{"formula": "AgZn2F5", "sg": "Cmcm, #63", "xc": "r²SCAN", "frequency of the highest phonon mode [cm⁻¹]": 490, "highest long-wavelength LO phonon frequency ωLO [cm⁻¹]": 487, "⟨ωph⟩ [cm⁻¹]": 226, "Debye characteristic temperature from the first moment of the phonon spectrum [K]": 434, "largest phonon DOS gap [cm⁻¹]": 0, "vibrational energy at 0 K [meV per atom]": 42.0}
{"formula": "ZrAgAl", "sg": "Cmcm, #63", "case": "(100) face, 9.3 Å slab", "xc": "r2SCAN-L", "E_vac − EF [eV]": 3.6}
{"formula": "BiAuO2", "sg": "C2/c, #15", "xc": "HSE", "calculated minimum vertical gap between the valence and conduction bands [eV]": 2.76, "calculated Eg^SOC [eV]": 2.03, "volumetric mass density [g/cm3]": 8.91, "decomposition energy ΔEd (compound minus competing phases) [meV per atom]": 58}
{"formula": "(C4H6O4)(CH4ON2)", "sg": "P-1, #2", "xc": "r2SCAN+rVV10", "modulus of rigidity (G) [GPa]": 7, "elastic modulus (E) [GPa]": 19}
{"formula": "tetragonal CdZnTe2(112) [zincblende (110)] grown on chalcopyrite AgInTe2(110), fit 2", "xc": "r2SCAN+rVV10 with dielectric-dependent hybrid r2SCAN band edges", "remark": "not checked against measurements", "valence-band edge of CdZnTe2 above that of AgInTe2 [eV]": -0.27, "conduction-band edge of CdZnTe2 above that of AgInTe2 [eV]": 0.62}
{"formula": "Ta3Ti2CN4", "sg": "P3m1, #156", "xc": "PBEsol+DMFT", "max. long-lived d moment (PM state) [μB]": 0.240, "largest instantaneous d-shell magnetic moment [μB]": 1.444, "quasiparticle mass enhancement 1/Z": 1.188}
{"formula": "amorphous Si0.9Ti0.1O1.71N0.19 on 4H-SiC", "xc": "r2SCAN with hybrid band edges", "remark": "a learned potential made the glass", "valence-band edge of 4H-SiC above that of Si0.9Ti0.1O1.71N0.19 [eV]": 2.134}
{"formula": "PaNp4S10", "sg": "I4/m", "xc": "r²SCAN", "heat of formation [eV per atom]": -1.9}
{"formula": "MgInAlF6", "sg": "P312", "xc": "r²SCAN", "frequency of the most intense Raman mode [cm⁻¹]": 534, "integrated intensity of the strongest Raman line as a percentage of the total": 46, "scattering efficiency of the most intense Raman band [×10⁻⁹ per cm per sr]": 16, "Raman scattering efficiency integrated over the whole spectrum [×10⁻⁹ per cm per sr]": 34, "mean optical dielectric constant": 2.33}
{"formula": "Ta3Fe6ZnGeSb", "sg": "Imm2, #44", "case": "double counting: fixed, bands: pbesol, kelvin: 600", "xc": "PBEsol+DMFT at 600 K with a fixed double counting", "spectral weight on magnetic ions normalised to the total at the poorer edge of the DMFT energy gap, assigned 0 if there is no gap or a broad band sets it [%]": 0.00}
{"formula": "SrCeV2O8", "sg": "I-4m2", "xc": "HSE", "calculated Eg [eV]": 3.1}
{"formula": "Mg2UNb3N6", "sg": "C2/m, #12", "xc": "r²SCAN", "distance between the nearest niobium and nitrogen atoms [Å]": 2.11, "distance between the nearest magnesium and nitrogen atoms [Å]": 2.19, "distance between the nearest uranium and nitrogen atoms [Å]": 2.27}
{"formula": "AlZrSbO6", "sg": "P42nm", "xc": "r2SCAN shifted to the HSE06 gap", "direct absorption onset at α = 1 μm⁻¹ [eV]": 5.36, "calculated offset of the absorption onset above the band gap [eV]": 0.96, "direct absorption onset at α = 10 μm⁻¹ [eV]": 5.81, "coefficient of direct absorption for 589 nm light [per μm]": 0.00, "maximum theoretical PV efficiency for a 0.5-micrometer-thick absorber (direct absorption only) [%]": 0.0}
{"formula": "KNa2CuBr4", "sg": "Cmcm, #63", "xc": "r2SCAN+rVV10 shifted to the HSE06 gap", "refractive index in the long-wavelength limit": 1.73, "ε_inf": 3.01, "real refractive index (589 nm)": 1.76, "birefringence Δn at long wavelengths": 0.021, "birefringence at 589 nm": 0.027, "V-number": 33}
{"formula": "Ba4LaO5", "sg": "I4, #79", "xc": "r²SCAN", "remark": "metallic, and in good metals electrons carry most of the heat", "Pugh ratio (K/G)": 1.95, "longitudinal wave speed cL [km s⁻¹]": 4.49, "speed of sound (transverse waves) [km s⁻¹]": 2.47, "Debye velocity [km s⁻¹]": 2.76, "Debye temperature [K]": 301, "minimum lattice thermal conductivity κ_min [W/mK]": 0.71}
{"formula": "SnS", "sg": "Cmc21, #36", "xc": "r2SCAN+rVV10", "first-shell S bond distance (max.) [Å]": 2.660}